Calculated properties

Within r²SCAN, a (010) slab of Mn2NbGa (Cmcm, orthorhombic) is found to have a workfunction of 4.46 eV. ScNiCu2 (I-4m2, tetragonal) was studied in r²SCAN, where its EFG tensor eigenvalue V_zz for Sc equals 0.07 ×10²¹ V/m², its EFG asymmetry parameter η at the Sc site equals 0.00, its modulus of the scandium nuclear quadrupole coupling e²Qq/h equals 0.358 MHz, its frequency of the uppermost Sc NQR line equals 0.077 MHz, its EFG tensor eigenvalue V_zz for Ni equals -0.32 ×10²¹ V/m² and its EFG asymmetry parameter η at the Ni site equals 0.00. Sm2O2S (P-3m1, trigonal) was studied in PBEsol, with the gap widened to HSE06's (remark: 4f levels left out), where its optical dielectric constant ε_∞ with the gap opened to match HSE06 equals 4.7 and its static dielectric constant with the band gap corrected to the HSE06 value equals 15.0. Within HSE, CdSc3O (Pm-3m, cubic) is found to have a Poisson's ratio (Hill) of 0.194, an aggregate compressional wave velocity V_P of 6.464 km s⁻¹, a polycrystalline shear wave velocity of 3.982 km s⁻¹ and a Debye temperature from elastic constants of 505.2 K. Within r²SCAN+rVV10, K3FeAs2 (Ibam, orthorhombic) is found to have a largest spin magnetic moment in an atom-centered sphere of 3.36 Bohr magnetons. Within GGA-PBEsol, B2 RhAl (Pm-3m, cubic) (-1% biaxial strain in the (110) plane) is found to have an atomic volume of 13.1 Å^3/atom. Within r²SCAN+rVV10 with HSE06 band edges, hexagonal Zr(10-11)/h-YInO3(10-10) (remark: this method failed a lab check: a barrier's change between two metals on one substrate) is found to have a Φ_Bn of 0.279 eV and a Φ_Bp of 3.29 eV. Ti2Sn (I4/mmm) (+1.2% shear strain between [001] and [100]) was studied in GGA-PBEsol, where its frequency of the lowest Γ-point optical mode (negative values denote imaginary frequencies) equals 193.8 cm⁻¹. Within r²SCAN+rVV10, Ag2AuTe5 (C2/m, monoclinic) is found to have a stiffness matrix element C11 of 115 GPa, a stiffness matrix element C12 of 36.4 GPa, a stiffness matrix element C13 of 34.9 GPa, a stiffness matrix element C22 of 114 GPa, a stiffness matrix element C23 of 32.5 GPa and a stiffness matrix element C33 of 120 GPa. Within r²SCAN+rVV10, MgHg4SeS4 (I-4, tetragonal) is found to have an atomic volume of 25.5 Å^3/atom. Within r²SCAN, Bi7Cu4S12 (C2/m) is found to have a plasma frequency of 1.77 eV, an rms Fermi velocity ⟨v_F²⟩^(1/2) of 4.47 ×10⁵ m/s, a product of electrical resistivity ρ and carrier mean free path λ of 80.7 ×10⁻¹⁶ Ω m², a plasma frequency along the direction where it is lowest of 0.60 eV, a maximum Drude plasma frequency of 2.69 eV and a resistivity × MFP along the best axis of 41.0 ×10⁻¹⁶ Ω m². Ti6GaSi (Pm-3, cubic) was studied in GGA-PBEsol, where its electronic density of states near the Fermi level (within about 0.2 eV) equals 1.368 states/eV per atom, its Voigt–Reuss–Hill shear modulus equals 62.91 GPa, its E_Hill equals 163.0 GPa, its single-crystal elastic constant C11 equals 224.8 GPa, its single-crystal elastic constant C12 equals 86.73 GPa and its single-crystal elastic constant C44 equals 59.13 GPa. Within r²SCAN, BaBiO2F (P2_1/m, monoclinic) is found to have an E_above_hull of 50 meV per atom, a cohesive energy of the solid of 4.66 eV atom⁻¹, a mass per unit volume of 6.05 g/cm3 and a ΔE_f with SOC of -2.411 eV atom⁻¹. Within HSE, ZnInGaSe3Te (P1) (P1 order with 50% unlike pairs) is found to have an atomic volume of 28.0 Å^3/atom. RbHoSiSe4 (P2_1/m, monoclinic) was studied in r²SCAN+rVV10, where its mean atoms-in-molecules (AIM) basin volume for Rb equals 28.5 Å3, its mean atoms-in-molecules (AIM) basin volume for Ho equals 16.4 Å3, its mean atoms-in-molecules (AIM) basin volume for Si equals 7.5 Å3 and its mean atoms-in-molecules (AIM) basin volume for Se equals 36.0 Å3. Within r²SCAN, CaRuIn4 (Pmma, orthorhombic) is found to have a stiffness matrix element C11 of 93.1 GPa, a stiffness matrix element C12 of 65.0 GPa, a stiffness matrix element C13 of 45.8 GPa, a stiffness matrix element C22 of 67.5 GPa, a stiffness matrix element C23 of 60.4 GPa and a stiffness matrix element C33 of 95.4 GPa. Au2AgCu2Ga2 (C2/m) was studied in r²SCAN, where its heat of formation equals -0.07 eV atom⁻¹. Ag2Ga2TeSe3 (C2) was studied in r²SCAN, where its powder SHG coefficient equals 57.8 pm/V, its largest second-harmonic generation d coefficient for all-parallel polarisations equals 94.7 pm/V and its Miller coefficient equals 0.148 pm/V. L21 Ru2MnGa was studied in HSE, where its spin magnetic moment of Mn equals 3.62 Bohr magnetons. C14H11ClN2OS (P-1, triclinic) was studied in r²SCAN+rVV10, where its stiffness matrix element C45 equals 3.3 GPa, its stiffness matrix element C46 equals -1.5 GPa and its stiffness matrix element C56 equals -1.4 GPa. Within r²SCAN+rVV10 shifted to the HSE06 gap, C16H12ClFN2 (P-1, triclinic) is found to have a refractive index at 24° from [001] at a wavelength of 589 nm of 1.74, an index of refraction at 589 nm approximately perpendicular to the bc-plane of 1.95 and a RI at 589 nm (vibration direction 45° from b) of 2.03. ZrTi5C6 (C2/m, monoclinic) was studied in r²SCAN, where its stiffness matrix element C11 equals 494 GPa, its stiffness matrix element C12 equals 132 GPa, its stiffness matrix element C13 equals 133 GPa, its stiffness matrix element C22 equals 495 GPa, its stiffness matrix element C23 equals 134 GPa and its stiffness matrix element C33 equals 495 GPa. Within r²SCAN, Ca2YGa8 (Immm, orthorhombic) is found to have an Y 4d electron count per atom (filled states) of 1.9, an yttrium 4d band centre (filled states only, Fermi level at zero) of -2.02 eV, a Ga 4s electron count per atom (filled states) of 1.0, a gallium 4s band centre (filled states only, Fermi level at zero) of -6.95 eV, a Ga 4p electron count per atom (filled states) of 2.4 and a gallium 4p band centre (filled states only, Fermi level at zero) of -3.18 eV. Within r²SCAN, AgZnF5 (P2_1/c, monoclinic) is found to have a total magnetic moment per atom of 0.00 μB/atom.